{"compound": "TlGdSeS", "space_group": "R3m, #160", "method": "r2SCAN+rVV10", "hole mass (in the ab plane) [m_e]": 0.57, "hole mass (along c) [m_e]": 0.21}
{"compound": "Bi2Si2O7", "space_group": "C2/m, #12", "system": "fluorine at the oxygen position, Wyckoff position 8j (0.25, 0.15, 0.25)", "method": "r2SCAN with HSE06 band edges", "remark": "further charges may be stable", "transition level above valence band (+1/0) [eV]": 2.55, "transition level below conduction band (+1/0) [eV]": 0.94}
{"compound": "Ba2MnAs2", "space_group": "Ibam", "method": "r2SCAN+rVV10", "electron density of states mass [m_e]": 0.53, "effective density of conduction states at 300 K [per cm³]": 9.6e+18, "distance to the next conduction band of its spin [eV]": 0.12, "hole mass [m_e]": 1.0, "hole density of states mass [m_e]": 1.6, "effective density of valence states at 300 K [per cm³]": 5.3e+19}
{"compound": "Na3Ni3IO8", "space_group": "R-3m", "method": "DFT-HSE06", "theoretical least direct gap [eV]": 2.45, "theoretical band gap with spin-orbit coupling [eV]": 2.44}
{"compound": "Ba2LaPd9 intermetallic", "space_group": "R-3m, #166", "system": "(0001) face", "method": "DFT-r2SCAN", "work function [eV]": 2.21}
{"compound": "barium nickel titanium sulfide BaNiTiS3", "space_group": "Cmcm, #63", "method": "DFT-r2SCAN", "nearest neighbours (Ni–S) [Å]": 2.22, "nearest neighbours (Ti–S) [Å]": 2.48, "nearest neighbours (Ba–S) [Å]": 3.08}
{"compound": "Pt3Sn (111)/WO2 (100)", "method": "r2SCAN+rVV10", "spacing [Å]": 2.05}
{"compound": "CuAl3P2Se2", "space_group": "P-4m2, #115", "method": "r2SCAN + spin-orbit coupling", "remark": "The undoped crystal's own electrons and holes change the coefficient by 10 μV/K or more up to 10¹⁸ per cm³ at 900 K, and the second set's often at heavier doping and lower temperature too. Those values hang on the gap, and on giving electrons and holes the same relaxation time. r2SCAN usually makes a gap too narrow. HSE06 gives these bands a gap of 1.87 eV", "undoped carriers of each sign (600 K) [per cm³]": 1.9e+15, "undoped carriers of each sign (900 K) [per cm³]": 1.7e+17}